Calculated properties

formula  space group  system  functional  remark  result
LaNbO4  I41/a  Ti on Nb's site  HSE06  -  (+2/+1) level relative to the valence band maximum 0.67 eV; (+2/+1) level's depth below the conduction band minimum 5.11 eV; (+1/-1) level relative to the valence band maximum 1.27 eV; (+1/-1) level's depth below the conduction band minimum 4.50 eV
AgZnInTe3 (silver zinc indium telluride)  Cm, no. 8  Pm(Ag) center  HSE06  further charges may be stable; 4f levels left out  (+2/0) level relative to the valence band maximum 0.87 eV; (+2/0) level's depth below the conduction band minimum 0.15 eV
non-crystalline Si3N4  -  Ti(Si) center, mean over sites  HSE06  this method failed its lab check in oxides; a learned potential made the glass; the carrier often lies away from the defect  (+1/0) level relative to the valence band maximum 0.15 eV; (+1/0) level's depth below the conduction band minimum 4.06 eV; (-1/-2) level relative to the valence band maximum 3.18 eV; (-1/-2) level's depth below the conduction band minimum 1.03 eV; (0/-2) level relative to the valence band maximum 3.03 eV; (0/-2) level's depth below the conduction band minimum 1.18 eV
Rb3PdH5 (rubidium palladium hydride)  P4/mbm, no. 127  V(H) center, site 2b at 0 0 0.5  DD-RSH-CAM  further charges may be stable  (+1/0) level relative to the valence band maximum 3.57 eV; (+1/0) level's depth below the conduction band minimum 1.79 eV; (0/-1) level relative to the valence band maximum 4.59 eV; (0/-1) level's depth below the conduction band minimum 0.77 eV
ZnAl2GeN4  I-42m, no. 121  C(N) center  HSE06  further charges may be stable  (+2/0) level relative to the valence band maximum 0.41 eV; (+2/0) level's depth below the conduction band minimum 3.82 eV; (0/-1) level relative to the valence band maximum 1.74 eV; (0/-1) level's depth below the conduction band minimum 2.49 eV
BaZrF6 (barium hexafluorozirconate)  Cmme, no. 67  H(i) center  r2SCAN with HSE06 band edges  -  (+1/-1) level relative to the valence band maximum 6.16 eV; (+1/-1) level's depth below the conduction band minimum 2.55 eV
Al11O15N  P1, no. 1  N(i) center  r2SCAN with HSE06 band edges  further charges may be stable  (0/-1) level relative to the valence band maximum 3.48 eV; (0/-1) level's depth below the conduction band minimum 2.47 eV
β-gallium(III) oxide  -  Zn(Ga)-V(O) associate  PBE0  -  (+1/-1) level relative to the valence band maximum 3.54 eV
cubic Y2O3  Ia-3  Si on Y's site next to a vacancy of Y  r2SCAN  the host may rearrange around Si_Y–v_Y(-4); Si_Y–v_Y(-4) may not be converged  (-2/-4) level relative to the valence band maximum 4.55 eV
K6Na3GaSb4 (potassium sodium gallium antimonide)  P63/mmc, no. 194  Sb(i) center  r2SCAN+rVV10 with HSE06 band edges  -  (+1/0) level relative to the valence band maximum 0.02 eV; (+1/0) level's depth below the conduction band minimum 1.36 eV
Si2Se  Cmcm, no. 63  Cl(Se) center  HSE06  -  (+1/0) level relative to the valence band maximum 0.20 eV; (+1/0) level's depth below the conduction band minimum 0.30 eV
strontianite (SrCO3)  Pnma  F on O's site, site 4c at 0.1 0.25 0.59  HSE06  further charges may be stable  (+1/-1) level relative to the valence band maximum 3.46 eV; (+1/-1) level's depth below the conduction band minimum 2.98 eV
Cd3BeTe4 (cadmium beryllium telluride)  P-43m, no. 215  F(Te) center  HSE06  -  (+1/-1) level relative to the valence band maximum 1.18 eV; (+1/-1) level's depth below the conduction band minimum 0.92 eV
intermetallic Nb2NiRuSn2  I-42d, no. 122  V(Sn) center  r2SCAN with HSE06 band edges  further charges may be stable  (+2/+1) level relative to the valence band maximum 0.27 eV; (+2/+1) level's depth below the conduction band minimum 0.30 eV; (+1/0) level relative to the valence band maximum 0.37 eV; (+1/0) level's depth below the conduction band minimum 0.20 eV
ordered Mg0.5Cd0.5O  R-3m, no. 166  Mg(i) center  HSE06  further charges may be stable  (+2/+1) level relative to the valence band maximum 2.62 eV; (+2/+1) level's depth below the conduction band minimum 0.31 eV
orthorhombic lanthanum tantalate  -  V(O) center, site 4a at 0 0.09 0.58  HSE06  further charges may be stable; The perfect crystal gains by a distortion that a defect or a carrier set off in the larger supercell, so it is probably unstable at 0 K, and these numbers are for the undistorted form  (+2/+1) level relative to the valence band maximum 4.09 eV; (+2/+1) level's depth below the conduction band minimum 0.87 eV; (+1/0) level relative to the valence band maximum 4.21 eV; (+1/0) level's depth below the conduction band minimum 0.75 eV